First-principles data

At the r2SCAN+D3(BJ)-ATM level, RbClF6 (space group R-3m) (at the lattice parameters of RbBrF6) shows a wavenumber of the lowest-lying optical phonon at the Brillouin zone centre (negative if imaginary) of -33.47 cm-1, a ⟨ε∞⟩ of 2.343, a direction-averaged n(0) of 1.531 and a ne − no of 0.030.
According to DFT (PBEsol), AuIrSr4 (space group P4/mmm) has a wavenumber of the lowest-lying optical phonon at the Brillouin zone centre (negative if imaginary) of 38.48 cm-1.
At the DFT (PBEsol) level, HfSi5C6 (space group R3) (under biaxial strain of +1.5% in the (0001) plane) shows a wavenumber of the lowest-lying optical phonon at the Brillouin zone centre (negative if imaginary) of 118.2 cm-1, a ⟨ε∞⟩ of 8.815, a direction-averaged n(0) of 2.969 and a ne − no of 0.084.
At the DFT (PBEsol) level, magnesium dichloride (space group I-42d) shows a wavenumber of the lowest-lying optical phonon at the Brillouin zone centre (negative if imaginary) of 49.70 cm-1, a ⟨ε∞⟩ of 2.316, a direction-averaged n(0) of 1.522 and a ne − no of 0.008. Experimentally, MgCl2 (chloromagnesite) has a refractive index of 1.675 (at 589 nm, anisotropic crystal).
At the DFT (PBEsol) level, Mo2TaN3 (space group R32) shows a wavenumber of the lowest-lying optical phonon at the Brillouin zone centre (negative if imaginary) of 191.5 cm-1, a phonon-limited basal-plane resistivity at 300 K of 27.53 μΩ cm, a phonon-limited electrical resistivity ρc at 300 K of 20.67 μΩ cm, an electron-phonon coupling strength λ of 0.902 and an electron mean free path λ (300 K) of 3.135 nm.
At the PET-MAD-S 1.6 (machine-learned potential) level, GaScN2 (space group P3m1) (-4.5% uniaxial deformation along [1-100]) shows a wavenumber of the lowest-lying optical phonon at the Brillouin zone centre (negative if imaginary) of 137.7 cm-1.
According to DFT (LDA), GaInIr2 (space group P4/mmm) has a wavenumber of the lowest-lying optical phonon at the Brillouin zone centre (negative if imaginary) of 64.28 cm-1.
According to vdW-DF3-opt2, Cd2AuHf (space group F-43m) has a wavenumber of the lowest-lying optical phonon at the Brillouin zone centre (negative if imaginary) of 89.46 cm-1.
According to MACE-MPA-0 (machine-learned potential), Al2In3As5 (space group R3m) (+4.5% uniaxial deformation along [0001]) has a wavenumber of the lowest-lying optical phonon at the Brillouin zone centre (negative if imaginary) of 32.62 cm-1.
At the hybrid DFT (HSE06) level, SiGe (space group P6_3mc) (under biaxial strain of -0.5% in the (10-10) plane) shows a wavenumber of the lowest-lying optical phonon at the Brillouin zone centre (negative if imaginary) of 67.32 cm-1.
At the DFT (PBEsol) level, AlNiFeTa (space group F-43m) shows a wavenumber of the lowest-lying optical phonon at the Brillouin zone centre (negative if imaginary) of 179.9 cm-1.
According to DFT (r2SCAN), yttrium orthoniobate (space group Cmc2_1) (at the lattice parameters of LaNbO4) has a wavenumber of the lowest-lying optical phonon at the Brillouin zone centre (negative if imaginary) of -27.92 cm-1, a ⟨ε∞⟩ of 4.684 and a direction-averaged n(0) of 2.164.